## GaTeSiAs (space group #156), two-dimensional (2D) nanosheet, 3 layers
rev-vdW-DF2 results
cleaving energy: 0.29 J/m²